Computed values

At the AM05 level, NbCr2C2 (space group No. 166) shows a unit-cell volume (hexagonal axes, Z = 3) of 155.1 Å³ and a volume per atom of 10.34 Å³.
At the HSE06 level, In2SiO5 (space group No. 58) shows a unit-cell volume of 457.9 Å³, a number of atoms in the cell of 32 and a volume per atom of 14.31 Å³.